Computed values

Tl$_{2}$CuO$_{4}$ (Cmce, No. 64) was studied in r²SCAN, where its calculated density equals 9.98 g/cc, its atomisation energy per atom equals 3.45 eV atom⁻¹ and its DOS at E$_{F}$ equals 0.022 per eV per atom. SiO$_{2}$ (I4$_{1}$32, No. 214) was studied in GGA-PBE, where its calculated density equals 1.24 g/cc, its E$_{compound}$ − E$_{competing}$ phases equals 160 meV/atom and its atomisation energy per atom equals 6.23 eV atom⁻¹. In the lab, SiO2 (amorphous, fused quartz fiber) shows a density of 2.2 g/cm³. In the lab, SiO2 (α-quartz, P3121) shows a cohesive energy of 6.3861 eV per atom (0 K). Li2PdPt (Imm2) was studied in r²SCAN, where its calculated density equals 9.60 g/cc, its E$_{compound}$ − E$_{competing}$ phases equals -1 meV/atom and its DOS at E$_{F}$ equals 0.30 per eV per atom. Zn$_{2}$PI (I$\bar{4}$2d, No. 122) was studied in r²SCAN+rVV10, where its calculated density equals 4.75 g/cc, its E$_{compound}$ − E$_{competing}$ phases equals -7 meV/atom and its atomisation energy per atom equals 2.52 eV atom⁻¹.